Q: What does r²SCAN give for Ac1 Cs4 O12 Pa3 (Im-3m, #229)?
A: The Cs 5p orbital occupancy per atom is 5.9, the occupied Cs 5p band centre relative to E_F is -6.35 eV, the Ac 6d orbital occupancy per atom is 1.2, the occupied Ac 6d band centre relative to E_F is -2.80 eV, the Ac 5f orbital occupancy per atom is 0.5 and the occupied Ac 5f band centre relative to E_F is -2.29 eV.

Task: estimate the r2SCAN with HSE06 band edges result for Co on the Y site in yttrium aluminium monoclinic (Y4Al2O9) (P21/c, #14) (site 4e at 0.28 0.09 0.81).
Answer: E_ZPL (electron capture, initial charge 0) 3.32 eV, lattice reorganization energy λ (e⁻ capture, initial q = 0) 1.23 eV, average vibrational quantum for electron capture by a centre of charge 0 66 meV, S (Huang–Rhys, lower bound) for e⁻ capture at q = 0 18.5, classical NMP barrier (e⁻ capture, initial charge state 0) 0.89 eV and luminescence peak if a centre of charge 0 captures an electron radiatively 2.09 eV

Q: What does r2SCAN+rVV10 give for Be2 Cd1 Mg2 Te5 (C2, #5)?
A: The D_calc is 4.73 g/cc, the energy relative to the most stable decomposition products is 32 meV atom⁻¹ and the cohesive energy of the solid is 3.19 eV per atom.

Q: What does r2SCAN+U give for BaAcMnO4 (I4mm)?
A: The R at λ = 450 nm is 11 %, the R at λ = 550 nm is 8 %, the R at λ = 633 nm is 9 % and the R at λ = 650 nm is 10 %.